With r2SCAN+rVV10, we obtain for Zn2AlO2(AsO4) (space group P2/c) a volume of the unit cell of 824.8 Å³ and a number of atoms in the cell of 80.
With r²SCAN, we obtain for Cr2VO6 (space group P42/mnm) a volume of the unit cell of 172.3 Å³ and a number of formula units Z of 2.
Calculations on Na2LiNpO4 (space group P2/m) with r²SCAN yield a volume of the unit cell (Z = 1) of 100.0 Å³ and a volume per atom of 12.50 Å³.
Calculations on Y3In3Se2S4 (space group P1) with r²SCAN (remark: doubtful: this method may have relaxed the cell to another structure than the given one) yield a volume of the unit cell (Z = 1) of 338.4 Å³.